First-principles data

We ran r2SCAN on TlCr5Se8 (space group C2/m) and found that its μ0M is 0.57 T.
When rhombohedral Na6NpO6 (space group R-3, #148) is calculated with r2SCAN+U, the μ0M is 0.065 T.